Computed values

Within r²SCAN, Hf3AlB4 (No. 47) is found to have an unscreened Drude plasma energy of 3.68 eV, a smallest eigenvalue of the unscreened plasma frequency tensor of 3.23 eV, a lowest plasmon energy of 20.93 eV, a solar absorptance at zero transmittance of 47 %, a light transmittance τv of a 10 nm layer of 24 % and a width of the energy range where the principal components of Re ε differ in sign of 0.00 eV.